Q: What does DFT-r2SCAN give for the (11-20) surface of BeTe (space group P63mc)?
A: The surface ionization energy is 5.62 eV.

Task: estimate the DFT-PBEsol result for the (001) surface of Sb2O3 (space group Pccn) (5.4 Å film).
Answer: surface ionization energy 6.06 eV

Q: What does DFT-PBEsol give for the (10-10) surface of wurtzite AlP (space group P63mc) (10.0 Å film)?
A: The surface ionization energy is 5.71 eV.

Task: estimate the DFT (LDA) result for the (11-20) surface of Ge3Si (space group P3m1) (11.9 Å film, hydrogen-capped).
Answer: surface ionization energy 4.15 eV

Q: What does PBE+D3(BJ) give for a (100)-oriented Ga$_{2}$S$_{2}$Te surface (space group I4$_{1}$md, #109) (7.2 Å film)?
A: The surface ionization energy is 5.15 eV.

Task: estimate the DFT-HSE06 result for a (001)-oriented In$_{2}$WO$_{6}$ surface (space group P4$_{2}$/mnm, #136) (19.3 Å film).
Answer: surface ionization energy 5.60 eV

Task: estimate the DFT-PBE result for a (010)-oriented GaAlN$_{2}$ surface (space group Pmc2$_{1}$, #26) (5.4 Å film).
Answer: surface ionization energy 5.77 eV

Q: What does DFT-r2SCAN give for the (010) surface of Ga2AlN3 (space group Imm2) (19.1 Å film)?
A: The surface ionization energy is 6.12 eV.

Task: estimate the DFT-HSE06 result for a two-dimensional (2D) nanosheet of PTeAsSe$_{2}$ (remark: doubtful: the step to a band edge, which was taken from another method's bands, may not hold here).
Answer: ionization energy 4.95 eV

Q: What does rev-vdW-DF2 give for a (100) thin film of zinc oxide (about 11 Å thick, with Cd for the outermost Zn)?
A: The ionization energy is 5.80 eV.

Task: estimate the TPSS result for a sheet of InSe (-1.5% biaxial strain in its plane).
Answer: ionization energy 6.12 eV

Q: What does PBE0@PBE give for a two-dimensional (2D) nanosheet of PbSnO$_{2}$ (space group P4mm, #99) (2 layers) (remark: doubtful)?
A: The surface ionization energy is 6.35 eV.

Q: What does HSE06@PBE give for the (010) surface of orthorhombic CaCl2 (space group Pnnm) (16.0 Å film)?
A: The surface ionization energy is 8.82 eV.

Q: What does DFT-r2SCAN give for a (0001)-oriented Li$_{2}$WN$_{2}$ surface (space group P6$_{3}$/mmc, #194)?
A: The surface ionization energy is 2.63 eV.

Q: What does DFT-PBEsol give for a (0001)-oriented ilmenite cadmium metastannate surface (15.0 Å film)?
A: The surface ionization energy is 6.41 eV.

Task: estimate the DFT-PBE result for a (10$\bar{1}$0)-oriented wurtzite zinc selenide surface (10.3 Å film).
Answer: surface ionization energy 5.61 eV
Measurements on ZnSe (F-43m) find a surface ionisation energy of 6.82 eV (vacuum-cleaved surface).

Q: What does r2SCAN+D4 give for a (0001)-oriented boron nitride surface (space group P6$_{3}$/mmc, #194)?
A: The surface ionization energy is 5.77 eV.

Q: What does DFT (LDA) give for the (11-20) surface of GaAl4Sb5 (space group R3m) (8.8 Å film)?
A: The surface ionization energy is 4.87 eV.

Task: estimate the revPBE result for a two-dimensional (2D) nanosheet of W$_{3}$S$_{5}$Te (space group Cm, #8) (1 layer) (remark: doubtful).
Answer: surface ionization energy 4.97 eV

Q: What does PBE0@PBE give for a (110)-oriented 3C-silicon carbide surface (4.6 Å film, hydrogen-capped)?
A: The surface ionization energy is 6.24 eV.

Task: estimate the DFT-PBEsol result for a two-dimensional (2D) nanosheet of molybdenum ditelluride.
Answer: ionization energy 4.94 eV

Q: What does DFT-r2SCAN give for a (111) film of Ag2O (about 11 Å thick, with Se for the outermost O)?
A: The ionization energy is 5.25 eV.

Task: estimate the r2SCAN+rVV10 result for a (11$\bar{2}$0)-oriented SnGe$_{2}$SSe$_{2}$ surface (space group P3m1, #156) (5.9 Å film).
Answer: surface ionization energy 4.66 eV

Task: estimate the r2SCAN+D3(BJ) result for a two-dimensional (2D) nanosheet of SnHgSe$_{2}$ (space group Cm, #8) (3 layers) (remark: doubtful).
Answer: surface ionization energy 5.64 eV

Task: estimate the DFT-r2SCAN result for the (10-14) surface of SmAlO3 (space group R-3c) (remark: 4f levels left out).
Answer: surface ionization energy 6.70 eV

Task: estimate the AM05 result for a (010)-oriented TaNbO$_{5}$ surface (space group Cm, #8) (9.6 Å film).
Answer: surface ionization energy 5.89 eV

Task: estimate the DFT-PBE result for a (100)-oriented tetragonal copper cadmium germanium selenide surface (5.7 Å film).
Answer: surface ionization energy 5.05 eV

Task: estimate the DFT-PBE result for a (010)-oriented tantalum pentoxide surface (space group Cmmm, #65) (6.5 Å film).
Answer: surface ionization energy 5.54 eV

Q: What does SCAN give for a two-dimensional (2D) nanosheet of InGaS$_{2}$ (remark: doubtful)?
A: The ionization energy is 6.70 eV.